DFT results

monoclinic ordered CuAlTe1.5S0.5(110) surface [C2, #5], S-terminated, with Al beneath and, on the other side, Cu-terminated, with Te beneath | r2SCAN+rVV10 | mean surface energy 0.57 J/m² | mean tensile surface stress averaged over directions 0.0 N/m
Y4AuAl12 [Im-3m], (111) surface, ending in Au over 3 Al and, on the other side, ending in 3 Al over Y4Al6 | DFT-r2SCAN | mean surface energy 1.25 J/m² | mean tensile surface stress averaged over directions 1.7 N/m
monoclinic Ba2YWO6(010) surface [C2/m, #12], O-terminated, with 2 Ba beneath and, on the other side, YWO4-terminated, with O beneath | r2SCAN+U | mean surface energy 1.07 J/m² | filled surface states above valence top 0.37 eV | mean tensile surface stress averaged over directions 0.6 N/m
triclinic Li7Nb8O24(001) surface [P1, #1], O-terminated, with O, O and 2 Nb beneath and, on the other side, LiO-terminated, with O beneath | DFT-r2SCAN | mean surface energy 1.03 J/m² | filled surface states above valence top 0.38 eV | mean tensile surface stress averaged over directions 0.6 N/m
Pd3Te4 [C2/m], (001) surface, ending in Pd over Te and, on the other side, ending in Te over Pd | DFT-r2SCAN | mean surface energy 0.55 J/m² | mean tensile surface stress averaged over directions 1.1 N/m
monoclinic BaTi2O5(001) surface [C2, #5], terminated by half a layer of Ba, with O beneath | DFT-r2SCAN | mean surface energy 0.81 J/m² | mean tensile surface stress averaged over directions 1.5 N/m
tetragonal La2Ag3InGa4(100) surface [P-4m2, #115], LaAg2Ga2-terminated, with LaAgInGa2 beneath and, on the other side, LaAgInGa2-terminated, with LaAg2Ga2 beneath | DFT-r2SCAN | mean surface energy 1.08 J/m² | mean tensile surface stress averaged over directions 1.6 N/m
tetragonal TaP(101) surface [I41md, #109], P-terminated, with Ta beneath | DFT-r2SCAN | mean surface energy 2.78 J/m² | mean tensile surface stress averaged over directions 2.0 N/m
monoclinic Ca2Ag3Au(001) surface [Cm, #8], CaAu-terminated, with Ag beneath and, on the other side, CaAg-terminated, with Ag beneath | DFT-r2SCAN | mean surface energy 0.75 J/m² | mean tensile surface stress averaged over directions 0.1 N/m
Li7Ge2 [Cmmm], (110) surface, ending in Li over Li and Ge and, on the other side, ending in Li over Ge and Li | DFT-r2SCAN | mean surface energy 0.58 J/m² | mean tensile surface stress averaged over directions 1.0 N/m
rhombohedral Y2Co7(10-11) surface [R-3m, #166], Y-terminated, with Co beneath and, on the other side, Co-terminated, with Y beneath | DFT-r2SCAN | mean surface energy 1.71 J/m² | mean tensile surface stress averaged over directions 2.3 N/m
α-P3N5(10-1) surface [C2/c, #15], PN2-terminated, with P beneath and, on the other side, P-terminated, with N beneath | DFT-r2SCAN | mean surface energy 1.52 J/m² | mean tensile surface stress averaged over directions 0.5 N/m
orthorhombic Sc7Pd2Se2(010) surface [Imm2, #44], ScSe2-terminated, with Sc beneath and, on the other side, Sc-terminated, with Sc and Sc beneath | DFT-r2SCAN | mean surface energy 1.06 J/m² | mean tensile surface stress averaged over directions 0.7 N/m
orthorhombic AgAlTeS(011) surface [I212121, #24], Ag-terminated, with Te beneath and, on the other side, S-terminated, with Al beneath | r2SCAN+rVV10 | mean surface energy 0.43 J/m² | mean tensile surface stress averaged over directions 0.2 N/m
hexagonal Zr3Pd2PtIn3(11-21) surface [P-62m, #189], terminated by half a layer of Pt, with In beneath and, on the other side, terminated by half a layer of Pt, with 2 Pd beneath | DFT-r2SCAN | mean surface energy 1.52 J/m² | mean tensile surface stress averaged over directions 1.6 N/m
orthorhombic La8Nb7O22(110) surface [Ccc2, #37], LaNbO2-terminated, with LaO beneath and, on the other side, O-terminated, with O and NbO beneath | DFT-r2SCAN | mean surface energy 1.69 J/m² | mean tensile surface stress averaged over directions 0.9 N/m
perovskite-type LuRh3B(110) surface, LuRhB-terminated, with 2 Rh beneath and, on the other side, terminated by 2 Rh, with LuRhB beneath | DFT-r2SCAN | mean surface energy 2.32 J/m² | mean tensile surface stress averaged over directions 1.3 N/m
rhombohedral ordered HgTe0.8Se0.2(10-11) surface [R3m, #160], Hg-terminated, with Se beneath and, on the other side, Te-terminated, with Hg, Te, Hg, Te, Hg and Te beneath | r2SCAN+rVV10 | mean surface energy 0.32 J/m² | mean tensile surface stress averaged over directions 0.2 N/m
tetragonal La2Zn2SbAsO2(100) surface [P4mm, #99], LaZnSbO-terminated, with LaZnAsO beneath and, on the other side, LaZnAsO-terminated, with LaZnSbO beneath | DFT-r2SCAN | mean surface energy 0.81 J/m² | filled surface states above valence top 0.17 eV | mean tensile surface stress averaged over directions 0.2 N/m
LuCu5 [F-43m], (111) surface, ending in 3 Cu over Cu and, on the other side, ending in Lu over Cu | DFT-r2SCAN | mean surface energy 1.64 J/m² | mean tensile surface stress averaged over directions 1.8 N/m
TaNbInC [P-6m2], (10-10) surface, ending in In (out of Ta2In) over 2 Nb (out of Nb2In) and 2 C and, on the other side, ending in In (out of Nb2In) over 2 Ta (out of Ta2In) and 2 C | DFT-r2SCAN | mean surface energy 1.88 J/m² | mean tensile surface stress averaged over directions 2.1 N/m
tetragonal RuSn2(110) surface [I4/mcm, #140], terminated by 2 Sn, with Sn beneath and, on the other side, Sn-terminated, with 2 Ru beneath | DFT-r2SCAN | mean surface energy 0.99 J/m² | mean tensile surface stress averaged over directions 1.3 N/m
orthorhombic Sr3In11(011) surface [Immm, #71], In-terminated, with In and Sr beneath | DFT-r2SCAN | mean surface energy 0.53 J/m² | mean tensile surface stress averaged over directions 1.0 N/m
hexagonal CaPt3Ga2(0001) surface [P6/mmm, #191], CaGa2-terminated, with 3 Pt beneath and, on the other side, terminated by 3 Pt, with CaGa2 beneath | DFT-r2SCAN | mean surface energy 1.54 J/m² | mean tensile surface stress averaged over directions 1.9 N/m
tetragonal BeGeSb2(101) surface [I-42d, #122], terminated by half a layer of Sb, with Be beneath | r2SCAN+rVV10 | mean surface energy 0.92 J/m² | mean tensile surface stress averaged over directions 2.2 N/m
trigonal Ba3Si6O9N4(10-11) surface [P3, #143], O-terminated, with Ba beneath | DFT-r2SCAN | mean surface energy 1.24 J/m² | mean tensile surface stress averaged over directions 0.7 N/m
tetragonal Pr5GeSi2(101) surface [I4/mcm, #140], Pr-terminated, with Pr and Si beneath and, on the other side, Pr-terminated, with Si beneath | DFT-r2SCAN | mean surface energy 1.01 J/m² | mean tensile surface stress averaged over directions 0.7 N/m
cubic Ti6PdSb(110) surface [Pm-3, #200], PdSb-terminated, with 2 Ti beneath and, on the other side, terminated by 2 Ti, with 2 Ti and 2 Ti beneath | DFT-r2SCAN | mean surface energy 1.93 J/m² | mean tensile surface stress averaged over directions 1.7 N/m
cubic AlCr5Se8(100) surface [F-43m, #216], terminated by half a layer of Cr, with 2 Se beneath | DFT-r2SCAN | mean surface energy 0.54 J/m² | mean tensile surface stress averaged over directions 1.1 N/m
CaCu5-type SrPt5(10-10) surface, Pt-terminated, with 2 Pt beneath and, on the other side, SrPt-terminated, with Pt beneath | DFT-r2SCAN | mean surface energy 1.56 J/m² | mean tensile surface stress averaged over directions 1.2 N/m
orthorhombic TbCoC2(011) surface [Amm2, #38], terminated by half a layer of Tb, with C beneath and, on the other side, terminated by half a layer of Tb, with Co beneath | DFT-r2SCAN | mean surface energy 2.53 J/m² | mean tensile surface stress averaged over directions -0.8 N/m
tetragonal Ba3Sc2Cr2As2O5(101) surface [I4/mmm, #139], As-terminated, with Cr beneath and, on the other side, ScO-terminated, with O beneath | DFT-r2SCAN | mean surface energy 0.97 J/m² | mean tensile surface stress averaged over directions 1.0 N/m